Calculations on Mn2InGa (P4/mmm) with r2SCAN (remark: another spin order may be lower) yield a total magnetic moment of 7.20 μB per formula unit.
With r2SCAN, we obtain for Th3NiPt2 (Cmcm) a total magnetic moment of 0.00 μB per formula unit.